Simulation summary

Crystal; Symmetry; System; Method; Remark; Result
monoclinic NbSb2; C2/m, #12; CB electrons; r²SCAN + SOC; The undoped crystal's own electrons and holes change the coefficient by 10 μV/K or more up to 10²⁰ per cm³ at 300 K, up to 10²⁰ at 600 K and up to 10²¹ at 900 K, and the second set's often at heavier doping and lower temperature too. Those values hang on the overlap, and on giving electrons and holes the same relaxation time. HSE06 gives these bands no gap; "S at carrier concentration 1e+18 cm⁻³ and T = 300 K -4 uV/K; S at carrier concentration 1e+19 cm⁻³ and T = 300 K -5 uV/K; S at carrier concentration 1e+20 cm⁻³ and T = 300 K -16 uV/K; S at carrier concentration 1e+21 cm⁻³ and T = 300 K -30 uV/K"
tetragonal LaNi4As2; P42/mnm, #136; (201) facet; DFT-r2SCAN; -; vacuum work function 3.68 eV
a-Al0.51Si0.49OxNy (N/(N+O) = 0.39); -; -; a learned potential; -; "dens. 2.829 g/cm3; number density (ρN) 84.244 atoms/nm³; average cation coordination number 4.140"
tetragonal AgCd2InS4; I-42m, #121; -; r²SCAN + SOC; The undoped crystal's own electrons and holes change the coefficient by 10 μV/K or more up to 10¹⁸ per cm³ at 900 K, and the second set's often at heavier doping and lower temperature too. Those values hang on the gap, and on giving electrons and holes the same relaxation time. r2SCAN usually makes a gap too narrow. HSE06 gives these bands a gap of 1.77 eV; "intrinsic conductivity per unit relaxation time (σ/τ) at T = 600 K 8.1e-05 ×10¹⁸ per Ω m s; intrinsic conductivity per unit relaxation time (σ/τ) at T = 900 K 0.0065 ×10¹⁸ per Ω m s"
beta-TeI; C2/m, #12; for T = 600 K; r²SCAN+rVV10; -; "100 × F_cubic/F_harmonic at classical thermal displacements 29; Γ_4ph as a percentage of Γ_total for heat-carrying phonons 23; tunnelling contribution as a percentage of thermal conductivity 19"
Sr2AgCuS2F2; P-4m2; -; DFT-r2SCAN; -; "bandgap pressure coefficient αP 54.1 meV/GPa; computed derivative of the band gap with respect to ln V -3.68 eV; computed change in the smallest direct energy gap per unit volumetric strain -3.68 eV; K 68.1 GPa"
BaAu2SnSeS3; P1; -; r²SCAN+rVV10; -; "electron occupation of the 5p subshell per barium atom 6.0; mean energy of the filled barium 5p states measured from the valence band edge -13.38 eV; electron occupation of the 5d subshell per gold atom 9.6; mean energy of the filled gold 5d states measured from the valence band edge -3.54 eV; electron occupation of the 5s subshell per tin atom 1.2; mean energy of the filled tin 5s states measured from the valence band edge -9.03 eV"
NaZnPO4; P21/c; at 300 K; DFT-r2SCAN; -; CV/V 2.13 MJ/(m³ K)